K6Na6BiAs3 (Cm) by PET-MAD-S 1.6 (machine-learned potential) -> frequency of the lowest Γ-point optical mode (negative values denote imaginary frequencies) 43.84 cm⁻¹
SrLaIr4 (F-43m) by r2SCAN -> imaginary part of the dielectric constant due to interband transitions at 3 eV 11, imaginary part of the dielectric constant due to interband transitions at 5 eV 7.6
ZnMo (I4/mmm) by r2SCAN -> shear modulus G 56.0 GPa, modulus of elasticity 152 GPa, Poisson's ratio ν 0.36, D_calc 9.03 g/cm^3, B 176 GPa, universal anisotropy factor A_U 5.8
MgMn₂P₂O₈F₂ (P1) by r²SCAN+U -> E_hull 67 meV/atom, D_calc 3.48 g/cm^3
ZnGa2SiN4 (Pmn21), C on N's site by r²SCAN, against HSE06's band edges -> donor ionization energy ΔE_D from the conduction band edge 3.67 eV, depth of the impurity acceptor level above the top of the valence band 1.66 eV, energy separation between the deepest defect level and the nearest band edge 1.66 eV
BaBi2 (C2/m) by r²SCAN+rVV10 -> barium electric field gradient (V_zz) 3.32 ×10²¹ V/m², Ba-site field-gradient asymmetry parameter 0.94, absolute value of eQV_zz/h at the barium nucleus 18.9 MHz, maximum barium nuclear quadrupole resonance (NQR) frequency 10.8 MHz
MgCsH₂F (P4/mmm) by PET-MAD-S 1.6+D3(BJ) (machine-learned potential) -> bulk modulus K 46 GPa
Ni2Pd4Cu3Al3 (P3m1) by SevenNet-l3i5 (machine-learned potential) -> frequency of the lowest Γ-point optical mode (negative values denote imaginary frequencies) 28.46 cm⁻¹
BaAl2Te2Se2 (Cccm) by r²SCAN+rVV10 -> maximum phonon wavenumber 410 cm⁻¹, average phonon wavenumber 162 cm⁻¹, T_D derived from the average phonon frequency 311 K, largest frequency gap in the phonon band structure 70 cm⁻¹, zero-point energy correction 30.2 meV/atom, c_v at 298 K 0.269 J/(g K)
OsCaB₂ (Pnma) by r2SCAN -> average volume per atom 12.3 A^3/atom
Sc₄PS₄ (I4/m), (110) slab, 5.8 Å thick film by r2SCAN -> E_vac − E_F 3.65 eV
Ca2Cu3As4 (Ibam) by r2SCAN -> volume-specific absorption cross-section σ_abs/V of a small sphere in H₂O (400–700 nm) 12 μm²/μm³, volume-specific absorption cross-section σ_abs/V of a small sphere in H₂O (700–1350 nm) 7.8 μm²/μm³
Ga2AlN3 (Imm2), C on N's site, site 4d at 0 0.16 0.76 by r²SCAN with HSE06 band edges -> emission bandwidth at 300 K for electron capture by a center of charge 0 0.50 eV
ordered CsLiSe₀.₅Te₀.₅ (P4mm) by SevenNet-0 (machine-learned potential) -> arithmetic mean of the Voigt and Reuss shear moduli 9.76 GPa, VRH-averaged elastic modulus E 24.53 GPa, elastic stiffness coefficient c11 32.75 GPa, elastic stiffness coefficient c12 11.82 GPa, elastic stiffness coefficient c13 11.75 GPa, elastic stiffness coefficient c33 19.69 GPa
CaLa2Ta2N6 (I4/mmm) by r2SCAN -> absolute value of eQV_zz/h at the lanthanum nucleus 70.8 MHz, maximum lanthanum nuclear quadrupole resonance (NQR) frequency 15.2 MHz, tantalum electric field gradient (V_zz) 55.6 ×10²¹ V/m², Ta-site field-gradient asymmetry parameter 0.00, absolute value of eQV_zz/h at the tantalum nucleus 4262 MHz, maximum tantalum nuclear quadrupole resonance (NQR) frequency 913 MHz
BiAg₂BaAs (P4/nmm) by r²SCAN+rVV10 -> real part of the dielectric constant at a wavelength of 633 nm 9.5, dielectric loss factor ε″ at 633 nm wavelength 8.6
Nb₂TiSr₃O₉ (P3̄m1) by r²SCAN+U -> local magnetic moment on Ti 0.06 μB
ordered Mg₀.₅Zn₀.₅SnAs₂ (I4̄), small electron polaron by r²SCAN+rVV10 (remark: no self-trapped carrier was found) -> E_ST 0.00 eV
Ir₂Nb (I4₁/amd) by r2SCAN -> elastic modulus c11 487 GPa, elastic modulus c12 239 GPa, elastic modulus c13 212 GPa, elastic modulus c33 483 GPa, elastic modulus c44 144 GPa, elastic modulus c66 190 GPa
V₂Ta₃B₆ (Cmmm) by r2SCAN -> average volume per atom 9.9 A^3/atom
KMgAs (P4/nmm), at 300 K by r²SCAN+rVV10 -> a-axis lattice thermal conductivity of a single 100 nm grain 4.7 W/m·K, phonon thermal conductivity in the b direction inside one 100 nm grain 4.7 W/m·K, lattice thermal conductivity along the c axis within a single 100 nm grain 1.6 W/m·K
AlIrRhFe (F4̄3m) by r2SCAN -> shear modulus G 86.2 GPa, modulus of elasticity 230 GPa, Poisson's ratio ν 0.33, D_calc 11.7 g/cm^3, B 229 GPa, universal anisotropy factor A_U 2.1
ScMg2SnC (P4/mmm) by r2SCAN -> formation energy per atom -0.32 eV/atom
Ir(001)/CaMoO₄(001) stack by r²SCAN+rVV10 -> film–substrate separation 1.56 Å